When Li4NiSi2O7 [No. 1] is calculated with r2SCAN+U, the formation energy is -2.54 eV per atom.

We ran MACE-MPA-0 (machine-learned potential) on ZrGeTe [No. 129] and found that its formation energy is -0.81 eV per atom.

We ran r2SCAN+U on NaFeSnO4 [No. 14] and found that its formation energy is -1.88 eV per atom.

When K2NaIBr6 [P-1] is calculated with r2SCAN+rVV10, the formation energy is -1.13 eV per atom.

We ran r2SCAN on K3Mg20In14 [No. 221] and found that its formation energy is -0.19 eV per atom.

We ran PBEsol on Rh2AuGe [No. 123] and found that its formation energy is -0.12 eV per atom.

We ran PBE on Ta5Ge3 [No. 140] and found that its formation energy is -0.36 eV per atom.

When Mg4Au3Sn [R-3m] is calculated with r2SCAN, the formation energy is -0.45 eV per atom.